r2SCAN gives Nd3Co13B2 (neodymium cobalt boride) in P6/mmm an energy of formation of -0.1 eV per atom.

r2SCAN+rVV10 shifted to the HSE06 gap gives CsRbBeBr4 (cesium rubidium beryllium bromide) in P21/m an onset of direct absorption at 1 per μm of 6.11 eV, a calculated onset above band gap of 0.25 eV, an onset of direct absorption at 10 per μm of 6.80 eV, a direct absorption at 589 nm of 0.00 per μm and an efficiency of an ideal solar cell 0.5 μm thick by direct absorption of 0.0 %.

r2SCAN predicts that Nb14WGe in Cmmm has a mean Bader charge (Nb) of 0.14 e, a mean Bader charge (W) of -0.89 e and a mean Bader charge (Ge) of -1.10 e.

r2SCAN gives Li2PdH2 in I4/mmm (remark: metallic, and in good metals electrons carry most of the heat) an electronic thermal conductivity by Wiedemann Franz at 300 K of 68 W/(m K), a bulk over shear modulus of 1.45, a longitudinal sound speed of 4.70 km/s, a transverse sound speed of 2.81 km/s, a mean sound speed of 3.11 km/s, a Debye temperature of 433 K and a minimum lattice thermal conductivity of 1.3 W/(m K).

SevenNet-0 (machine-learned potential) gives Li2PbNb2O7 (lithium lead niobium oxide) in I4/mmm an energy of formation of -2.3 eV per atom.

r2SCAN+SOC gives Zr4Ti4Ag3Au in I4mm a volume of 19 Å³ per atom.

PET-OMAD-S (machine-learned potential) gives Ca4GeTe5 in I4/mmm an elastic constant C44 of 16.76 GPa, a Poisson's ratio (Hill average) of 0.234, a longitudinal speed of sound in a polycrystal of 3.921 km/s, a transverse speed of sound in a polycrystal of 2.311 km/s and an elastic Debye temperature of 244.9 K.

r2SCAN with spin–orbit coupling predicts that electrons as charge carriers in monoclinic F6KRb2Y has a Seebeck coefficient at 600 K (doping 1e+18 per cm³) of -504 μV/K, a Seebeck coefficient at 600 K (doping 1e+19 per cm³) of -308 μV/K and a Seebeck coefficient at 600 K (doping 1e+20 per cm³) of -132 μV/K.

r2SCAN+rVV10 predicts that SrTcCl6 (strontium technetium chloride) in R-3 has an electron density of states mass of 6.0 m_e, an effective density of conduction states at 300 K of 3.7e+20 per cm³, a distance to the next conduction band of its spin of 0.01 eV, a hole mass of 5.1 m_e, a hole density of states mass of 5.1 m_e and an effective density of valence states at 300 K of 2.9e+20 per cm³.

r2SCAN gives Ba3O5Si in I4/mcm (at T = 300 K) a frequency below which heat is carried (90%) of 349 cm-1.

rVV10 predicts that Li2TiCl6 (lithium titanium chloride) in R-3 has a lowest optical phonon at the zone centre (negative if imaginary) of 93.51 cm⁻¹.

r2SCAN+rVV10 gives ordered In0.75Al0.25Sb in P-43m (at T = 600 K) a cubic forces at classical thermal displacements percent of harmonic of 26, a four phonon percent of heat carrying phonons scattering of 31 and a tunnelling percent of conductivity of 2.

r2SCAN+rVV10 gives the monolayer antimonene/niobium disulfide interface a unrelaxed work of separation of 0.371 J/m², a spacing of 3.04 Å, a work function of the contact of 6.25 eV and a change of vacuum level on adding the sheet of -1.34 eV.

r2SCAN+rVV10 with HSE06 band edges predicts that F on O's site in ScOCl in Pmmn (in the growth that favours it most) (remark: further charges may be stable) has a formation energy with Fermi level at valence band top (charge +1) of -4.07 eV, a formation energy with Fermi level at valence band top (charge 0) of 0.72 eV and a formation energy with Fermi level at valence band top (charge -1) of 6.07 eV.

r2SCAN predicts that ordered Sr0.5Ca0.5PtAl3 in Amm2 has a density of states within about 0.2 eV of the Fermi level of 0.394 states/eV per atom.

r2SCAN+rVV10 shifted to the HSE06 gap predicts that YScSe3 (yttrium scandium selenide) in C2/m has a refractive index at 589 nm (along b) of 3.02, a refractive index at 589 nm (at 25° from a) of 3.13 and a refractive index at 589 nm (at 45° from c) of 3.16.